Calculated properties

DFT-LDA predicts that TiNbO4 (I-4m2) (+2.25% shear strain between [100] and [001]) (remark: doubtful) has an energy relative to the unstrained cell of 0.581 meV/atom and a shear stress of 0.714 GPa.

HSE06 with spin–orbit coupling predicts that paraguanajuatite (Bi2Se3) has a undoped conductivity over relaxation time (a, 300 K) of 0.084 ×10¹⁸ per Ω m s, a undoped conductivity over relaxation time (a, 600 K) of 0.70 ×10¹⁸ per Ω m s, a undoped conductivity over relaxation time (a, 900 K) of 2.2 ×10¹⁸ per Ω m s, a undoped conductivity over relaxation time (c, 300 K) of 0.026 ×10¹⁸ per Ω m s, a undoped conductivity over relaxation time (c, 600 K) of 0.18 ×10¹⁸ per Ω m s and a undoped conductivity over relaxation time (c, 900 K) of 0.52 ×10¹⁸ per Ω m s.

HSE06 hybrid DFT predicts that SnAg2SbS4 (Pmn21, orthorhombic) has a calculated band gap with spin-orbit coupling of 0.00 eV.

r2SCAN with HSE06 band edges predicts that a Ni_Hf center in monoclinic HfO2 has a zero phonon line (electron capture at charge -1) of 3.88 eV, a relaxation energy (electron capture at charge -1) of 1.03 eV, a mean phonon energy (electron capture at charge -1) of 69 meV, a lower bound on the Huang Rhys factor (electron capture at charge -1) of 15.0, a classical barrier to nonradiative capture (electron capture at charge -1) of 1.96 eV and an emission peak if radiative (electron capture at charge -1) of 2.84 eV.